Computed values

sodium orthostannate [Cmcm, no. 63] was studied in r²SCAN shifted to the HSE06 gap, where its direct absorption onset at α = 1 μm⁻¹ equals 3.88 eV, its computed onset–gap separation (E$_{onset}$ − E$_{gap}$) equals 0.13 eV, its direct absorption onset at α = 10 μm⁻¹ equals 4.35 eV, its direct contribution to the absorption coefficient at 589 nm equals 0.00 per μm and its photovoltaic efficiency limit of a 0.5 μm film from direct optical transitions equals 0.1 %.